DFT results

When La2WC3 (space group Cmce) is calculated with r²SCAN shifted to the HSE06 gap, the n∞ is 4.25, the ε∞ is 18.0, the n(589 nm) is 3.68, the double refraction at long wavelengths is 0.331, the birefringence (λ = 589 nm) is 0.622 and the energy at which direct absorption first reaches 1 per micrometre is 0.56 eV. We ran r²SCAN shifted to the HSE06 gap on MgRh2Se4 (space group Fd-3m) and found that its n∞ is 3.28, its ε∞ is 10.7, its n(589 nm) is 4.37, its energy at which direct absorption first reaches 1 per micrometre is 1.81 eV, its computed absorption onset energy minus bandgap is 0.24 eV and its energy at which direct absorption first reaches 10 per micrometre is 2.11 eV. We ran r²SCAN shifted to the HSE06 gap on LaSnF7 (space group P21/c) and found that its n∞ is 1.46, its ε∞ is 2.13, its n(589 nm) is 1.47, its double refraction at long wavelengths is 0.012, its birefringence (λ = 589 nm) is 0.012 and its Abbe number (νd) is 83. When Cu2MnSiSe4 (space group I-42m) is calculated with r²SCAN shifted to the HSE06 gap, the n∞ is 2.69, the ε∞ is 7.25, the n(589 nm) is 3.08, the double refraction at long wavelengths is 0.061, the birefringence (λ = 589 nm) is 0.142 and the energy at which direct absorption first reaches 1 per micrometre is 2.03 eV. We ran r²SCAN shifted to the HSE06 gap on RbTl(HF2)2 (space group I422) and found that its n∞ is 1.57, its ε∞ is 2.47, its n(589 nm) is 1.59, its double refraction at long wavelengths is 0.007, its birefringence (λ = 589 nm) is 0.007 and its Abbe number (νd) is 44. When cubic antiperovskite Ca3PN is calculated with r²SCAN shifted to the HSE06 gap, the n∞ is 2.62, the ε∞ is 6.84, the n(589 nm) is 2.93, the energy at which direct absorption first reaches 1 per micrometre is 1.66 eV, the computed absorption onset energy minus bandgap is 0.04 eV and the energy at which direct absorption first reaches 10 per micrometre is 2.69 eV. We ran r²SCAN+rVV10 shifted to the HSE06 gap on FrLi2I3 (space group P-4m2) and found that its n∞ is 1.84, its ε∞ is 3.38, its n(589 nm) is 1.88, its double refraction at long wavelengths is 0.002, its birefringence (λ = 589 nm) is 0.002 and its Abbe number (νd) is 27. When Sr2TmTaO6 (space group P21/c) is calculated with r²SCAN shifted to the HSE06 gap, the n∞ is 1.95, the ε∞ is 3.82, the n(589 nm) is 1.99, the double refraction at long wavelengths is 0.009, the birefringence (λ = 589 nm) is 0.010 and the Abbe number (νd) is 39. We ran r²SCAN+rVV10 shifted to the HSE06 gap on C22H20CuN4O6 (space group P-1) and found that its n∞ is 1.74, its ε∞ is 3.02, its n(589 nm) is 1.78, its double refraction at long wavelengths is 0.192, its birefringence (λ = 589 nm) is 0.206 and its Abbe number (νd) is 27. When K8I3BrCl4 (space group R-3m) is calculated with r²SCAN shifted to the HSE06 gap+SOC, the n∞ is 1.64, the ε∞ is 2.68, the n(589 nm) is 1.67, the double refraction at long wavelengths is 0.005, the birefringence (λ = 589 nm) is 0.005 and the Abbe number (νd) is 34. We ran r²SCAN shifted to the HSE06 gap on Cu3RhF9 (space group Cc) and found that its n∞ is 1.71, its ε∞ is 2.92, its n(589 nm) is 1.76, its double refraction at long wavelengths is 0.106, its birefringence (λ = 589 nm) is 0.130 and its Abbe number (νd) is 18. We ran r²SCAN+rVV10 shifted to the HSE06 gap on C20H20N6NiO10 (space group P-1) and found that its n∞ is 1.78, its ε∞ is 3.17, its n(589 nm) is 1.84, its double refraction at long wavelengths is 0.329, its birefringence (λ = 589 nm) is 0.392 and its energy at which direct absorption first reaches 1 per micrometre is 2.77 eV. We ran r²SCAN+U shifted to the HSE06 gap on U2NpO6 (space group P-3m1) and found that its n∞ is 2.36, its ε∞ is 5.57, its n(589 nm) is 2.83, its double refraction at long wavelengths is 0.033, its birefringence (λ = 589 nm) is 0.432 and its energy at which direct absorption first reaches 1 per micrometre is 1.75 eV. We ran r²SCAN shifted to the HSE06 gap on DyAgSe2 (space group P212121) and found that its n∞ is 2.72, its ε∞ is 7.37, its n(589 nm) is 3.01, its double refraction at long wavelengths is 0.089, its birefringence (λ = 589 nm) is 0.094 and its energy at which direct absorption first reaches 1 per micrometre is 2.65 eV. We ran r²SCAN+rVV10 shifted to the HSE06 gap on Ga2PoSe2 (space group I41md) and found that its n∞ is 2.74, its ε∞ is 7.50, its n(589 nm) is 3.09, its double refraction at long wavelengths is 0.002, its birefringence (λ = 589 nm) is 0.080 and its energy at which direct absorption first reaches 1 per micrometre is 2.30 eV. We ran r²SCAN shifted to the HSE06 gap on PbCeWO6 (space group P-31c) and found that its n∞ is 2.25, its ε∞ is 5.08, its n(589 nm) is 2.36, its double refraction at long wavelengths is 0.177, its birefringence (λ = 589 nm) is 0.198 and its energy at which direct absorption first reaches 1 per micrometre is 3.15 eV.